Calculated properties

At the DFT (r2SCAN) level, La$_3$Fe$_4$Ga$_4$ in I$\bar{4}$3m shows an elastic stiffness constant C$_{11}$ of 128 GPa, an elastic stiffness constant C$_{12}$ of 48.0 GPa and an elastic stiffness constant C$_{44}$ of 34.7 GPa. At the r²SCAN+rVV10 level, Sb$_4$O$_5$Cl$_2$ in P2$_1$/c shows an elastic stiffness constant C$_{46}$ of -1.0 GPa. According to r²SCAN+rVV10, PbTe in I4/mmm (remark: elastically unstable) has an elastic stiffness constant C$_{11}$ of 71.1 GPa, an elastic stiffness constant C$_{12}$ of 42.8 GPa, an elastic stiffness constant C$_{13}$ of 0.4 GPa, an elastic stiffness constant C$_{33}$ of 33.7 GPa, an elastic stiffness constant C$_{44}$ of -8.0 GPa and an elastic stiffness constant C$_{66}$ of 55.2 GPa. According to DFT (r2SCAN), Co2Pd2AsP in P4mm has an elastic stiffness constant C$_{11}$ of 259 GPa, an elastic stiffness constant C$_{12}$ of 137 GPa, an elastic stiffness constant C$_{13}$ of 128 GPa, an elastic stiffness constant C$_{33}$ of 332 GPa, an elastic stiffness constant C$_{44}$ of 50.8 GPa and an elastic stiffness constant C$_{66}$ of 72.4 GPa. According to r²SCAN+rVV10, BaAs in Immm has an elastic stiffness constant C$_{11}$ of 51.1 GPa, an elastic stiffness constant C$_{12}$ of 23.0 GPa, an elastic stiffness constant C$_{13}$ of 17.3 GPa, an elastic stiffness constant C$_{22}$ of 60.6 GPa, an elastic stiffness constant C$_{23}$ of 29.2 GPa and an elastic stiffness constant C$_{33}$ of 63.1 GPa. At the DFT (r2SCAN) level, Zn$_3$(AsO$_4$)$_2$ in P2$_1$/c shows an elastic stiffness constant C$_{11}$ of 171 GPa, an elastic stiffness constant C$_{12}$ of 71.1 GPa, an elastic stiffness constant C$_{13}$ of 92.1 GPa, an elastic stiffness constant C$_{22}$ of 129 GPa, an elastic stiffness constant C$_{23}$ of 85.4 GPa and an elastic stiffness constant C$_{33}$ of 137 GPa. At the DFT (r2SCAN) level, FeIr$_4$ in I4/m shows an elastic stiffness constant C$_{16}$ of -43.9 GPa. According to DFT (r2SCAN), ZrTi$_2$As in Cmcm has an elastic stiffness constant C$_{11}$ of 205 GPa, an elastic stiffness constant C$_{12}$ of 80.3 GPa, an elastic stiffness constant C$_{13}$ of 110 GPa, an elastic stiffness constant C$_{22}$ of 276 GPa, an elastic stiffness constant C$_{23}$ of 73.9 GPa and an elastic stiffness constant C$_{33}$ of 224 GPa. At the DFT (r2SCAN) level, Mg$_4$Ir$_2$Au in I4/mmm shows an elastic stiffness constant C$_{11}$ of 128 GPa, an elastic stiffness constant C$_{12}$ of 109 GPa, an elastic stiffness constant C$_{13}$ of 74.8 GPa, an elastic stiffness constant C$_{33}$ of 195 GPa, an elastic stiffness constant C$_{44}$ of 64.1 GPa and an elastic stiffness constant C$_{66}$ of 72.0 GPa. According to DFT (r2SCAN), Ba$_2$Cd(BO$_3$)$_2$ in C2/m has an elastic stiffness constant C$_{44}$ of 19.4 GPa, an elastic stiffness constant C$_{55}$ of 26.6 GPa, an elastic stiffness constant C$_{66}$ of 49.8 GPa, an elastic stiffness constant C$_{15}$ of 11.3 GPa, an elastic stiffness constant C$_{25}$ of 0.6 GPa and an elastic stiffness constant C$_{35}$ of -0.7 GPa. According to r²SCAN+rVV10, CsTb$_2$Ag$_3$Se$_5$ in Cmcm has an elastic stiffness constant C$_{11}$ of 92.4 GPa, an elastic stiffness constant C$_{12}$ of 44.5 GPa, an elastic stiffness constant C$_{13}$ of 22.8 GPa, an elastic stiffness constant C$_{22}$ of 78.1 GPa, an elastic stiffness constant C$_{23}$ of 25.2 GPa and an elastic stiffness constant C$_{33}$ of 89.2 GPa. According to DFT (r2SCAN), Er$_2$Au$_2$Sn in P4$_2$/mnm has an elastic stiffness constant C$_{11}$ of 140 GPa, an elastic stiffness constant C$_{12}$ of 84.4 GPa, an elastic stiffness constant C$_{13}$ of 66.8 GPa, an elastic stiffness constant C$_{33}$ of 124 GPa, an elastic stiffness constant C$_{44}$ of 50.9 GPa and an elastic stiffness constant C$_{66}$ of 47.0 GPa. According to DFT (r2SCAN), Sr$_4$PdCu$_3$ in Pmm2 has an elastic stiffness constant C$_{11}$ of 54.6 GPa, an elastic stiffness constant C$_{12}$ of 23.3 GPa, an elastic stiffness constant C$_{13}$ of 22.4 GPa, an elastic stiffness constant C$_{22}$ of 60.6 GPa, an elastic stiffness constant C$_{23}$ of 22.7 GPa and an elastic stiffness constant C$_{33}$ of 37.4 GPa. According to r²SCAN+U, Ca$_2$TaMoO$_6$ in P2$_1$/c has an elastic stiffness constant C$_{46}$ of -6.7 GPa. According to DFT (r2SCAN), YAu$_3$Ga$_2$ in C2/m has an elastic stiffness constant C$_{44}$ of 33.2 GPa, an elastic stiffness constant C$_{55}$ of 18.6 GPa, an elastic stiffness constant C$_{66}$ of 48.8 GPa, an elastic stiffness constant C$_{15}$ of -2.6 GPa, an elastic stiffness constant C$_{25}$ of -7.2 GPa and an elastic stiffness constant C$_{35}$ of 15.7 GPa. At the DFT (r2SCAN) level, TiRuP in Pnma shows an elastic stiffness constant C$_{11}$ of 351 GPa, an elastic stiffness constant C$_{12}$ of 159 GPa, an elastic stiffness constant C$_{13}$ of 141 GPa, an elastic stiffness constant C$_{22}$ of 346 GPa, an elastic stiffness constant C$_{23}$ of 193 GPa and an elastic stiffness constant C$_{33}$ of 419 GPa. According to DFT (r2SCAN), Ni$_5$Pd in Pmmn has an elastic stiffness constant C$_{44}$ of 64.2 GPa, an elastic stiffness constant C$_{55}$ of 128 GPa and an elastic stiffness constant C$_{66}$ of 122 GPa. At the r²SCAN+rVV10 level, LaPSe$_4$ in P2$_1$/m shows an elastic stiffness constant C$_{46}$ of 2.5 GPa. At the r²SCAN+rVV10 level, C₁₆H₁₅AgN₄O₃S in #2 shows an elastic stiffness constant C$_{11}$ of 28.9 GPa, an elastic stiffness constant C$_{12}$ of 9.0 GPa, an elastic stiffness constant C$_{13}$ of 8.8 GPa, an elastic stiffness constant C$_{22}$ of 12.9 GPa, an elastic stiffness constant C$_{23}$ of 8.9 GPa and an elastic stiffness constant C$_{33}$ of 17.5 GPa. At the DFT (r2SCAN) level, Mg$_2$Ir$_3$Sb in P$\bar{3}$m1 shows an elastic stiffness constant C$_{11}$ of 307 GPa, an elastic stiffness constant C$_{12}$ of 128 GPa, an elastic stiffness constant C$_{13}$ of 113 GPa, an elastic stiffness constant C$_{33}$ of 338 GPa, an elastic stiffness constant C$_{44}$ of 57.3 GPa and an elastic stiffness constant C$_{14}$ of -33.8 GPa. According to r²SCAN+rVV10, C5H6BiCl4N in Cc has an elastic stiffness constant C$_{46}$ of 0.3 GPa. At the DFT (r2SCAN) level, Cr$_3$Pt$_{12}$Al in P4/mmm shows an elastic stiffness constant C$_{11}$ of 331 GPa, an elastic stiffness constant C$_{12}$ of 197 GPa, an elastic stiffness constant C$_{13}$ of 193 GPa, an elastic stiffness constant C$_{33}$ of 336 GPa, an elastic stiffness constant C$_{44}$ of 104 GPa and an elastic stiffness constant C$_{66}$ of 106 GPa. At the r²SCAN+rVV10 level, C$_7$H$_7$NO$_3$ in P$\bar{1}$ shows an elastic stiffness constant C$_{45}$ of -0.5 GPa, an elastic stiffness constant C$_{46}$ of 1.0 GPa and an elastic stiffness constant C$_{56}$ of -3.1 GPa. According to r²SCAN+U, Ba$_2$Co$_2$ClF$_7$ in P2$_1$/m has an elastic stiffness constant C$_{44}$ of 36.1 GPa, an elastic stiffness constant C$_{55}$ of 24.8 GPa, an elastic stiffness constant C$_{66}$ of 23.6 GPa, an elastic stiffness constant C$_{15}$ of 5.9 GPa, an elastic stiffness constant C$_{25}$ of -0.5 GPa and an elastic stiffness constant C$_{35}$ of -11.3 GPa. At the DFT (r2SCAN) level, ScRuAgIn in F-43m shows an elastic stiffness constant C$_{11}$ of 137 GPa, an elastic stiffness constant C$_{12}$ of 127 GPa and an elastic stiffness constant C$_{44}$ of 64.3 GPa. At the DFT (r2SCAN) level, Zr$_4$PSe$_5$ in C2/m shows an elastic stiffness constant C$_{11}$ of 158 GPa, an elastic stiffness constant C$_{12}$ of 30.3 GPa, an elastic stiffness constant C$_{13}$ of 17.6 GPa, an elastic stiffness constant C$_{22}$ of 152 GPa, an elastic stiffness constant C$_{23}$ of 51.4 GPa and an elastic stiffness constant C$_{33}$ of 114 GPa. According to r²SCAN+rVV10, C6H16Cu2N2O12 in P-1 has an elastic stiffness constant C$_{11}$ of 35.1 GPa, an elastic stiffness constant C$_{12}$ of 16.4 GPa, an elastic stiffness constant C$_{13}$ of 23.6 GPa, an elastic stiffness constant C$_{22}$ of 41.2 GPa, an elastic stiffness constant C$_{23}$ of 25.5 GPa and an elastic stiffness constant C$_{33}$ of 46.9 GPa. According to DFT (r2SCAN), ordered Hf$_{0.875}$Zr$_{0.125}$O$_2$ in P1 has an elastic stiffness constant C$_{45}$ of 21.4 GPa, an elastic stiffness constant C$_{46}$ of -0.3 GPa and an elastic stiffness constant C$_{56}$ of -0.3 GPa. At the DFT (r2SCAN) level, WNi$_2$Pt$_2$ in C2/m shows an elastic stiffness constant C$_{46}$ of -7.4 GPa. According to DFT (r2SCAN), PdSe in P42/mmc has an elastic stiffness constant C$_{11}$ of 120 GPa, an elastic stiffness constant C$_{12}$ of 44.9 GPa, an elastic stiffness constant C$_{13}$ of 89.5 GPa, an elastic stiffness constant C$_{33}$ of 195 GPa, an elastic stiffness constant C$_{44}$ of 7.9 GPa and an elastic stiffness constant C$_{66}$ of 4.7 GPa. According to DFT (r2SCAN), Bi$_4$CoS$_7$ in C2/m has an elastic stiffness constant C$_{46}$ of -1.0 GPa. According to r²SCAN+rVV10 and r²SCAN, HfTe$_5$ in Cm has an elastic stiffness constant C$_{46}$ of 0.6 GPa.